Computed values

compound	symmetry	case	theory	remark	result
Sn2CaSrO6	No. 26	-	DFT (PBEsol)	-	cell volume per atom 13 Å³ per atom
Au6ZrSc	No. 123	-	vdW-DF3-opt1	-	density of states within about 0.2 eV of the Fermi energy 0.891 states/eV per atom
CrAsP	No. 12	-	DFT (r2SCAN)	-	cell volume per atom 15 Å³ per atom
MnSrTeO6	No. 149	-	r2SCAN+U	-	effective mass of conduction electrons within the a–b plane 7.7 m_0; effective mass of electrons along the crystallographic c axis 9.0 m_0
V2AlC(10-10)/CdZnTe2(100) [zincblende (110)] contact	-	-	r2SCAN+rVV10 with HSE06 band edges	this method failed a lab check: a barrier's change between two metals on one substrate	electron barrier height 0.72 eV; hole barrier height 0.81 eV
CoCaSrN2	No. 12	-	DFT (r2SCAN)	-	elastic stiffness constant C11 76.5 GPa; elastic stiffness constant C12 56.4 GPa; elastic stiffness constant C13 10.4 GPa; elastic stiffness constant C22 162 GPa; elastic stiffness constant C23 44.4 GPa; elastic stiffness constant C33 153 GPa
CaAlSiH	P3m1	at 300 K	DFT (r2SCAN)	-	percentage ratio of third-order to harmonic forces under classical thermal sampling 19; percentage share of four-phonon interactions in the scattering of heat-conducting phonons 14; off-diagonal contribution to lattice thermal conductivity in percent 1
C6H12N2PdS4	No. 2	pressurized to 6 GPa	rVV10	-	cell volume per atom 9 Å³ per atom
ZrLu2O5	No. 63	absolute temperature 300 K	DFT (r2SCAN)	-	percentage ratio of third-order to harmonic forces under classical thermal sampling 14; percentage share of four-phonon interactions in the scattering of heat-conducting phonons 6; off-diagonal contribution to lattice thermal conductivity in percent 2
Be2Zn3Se5	R3m	-	DFT (r2SCAN)	-	formation energy from the elements -0.8 eV/atom
Ce3Si2	No. 127	-	DFT (r2SCAN)	-	magnetisation μ0M 0.094 T; spin polarization at the Fermi level 29 %
NbKS2	No. 194	electrons	r2SCAN with spin–orbit coupling	The undoped crystal's own electrons and holes change the coefficient by 10 μV/K or more up to 10¹⁸ per cm³ at 900 K, and the second set's often at heavier doping and lower temperature too. Those values hang on the gap, and on giving electrons and holes the same relaxation time. r2SCAN usually makes a gap too narrow. HSE06 gives these bands a gap of 1.29 eV	thermoelectric power at 300 K and a carrier density of 1e+18 cm⁻³ -681 μV/K; thermoelectric power at 300 K and a carrier density of 1e+19 cm⁻³ -483 μV/K; thermoelectric power at 300 K and a carrier density of 1e+20 cm⁻³ -288 μV/K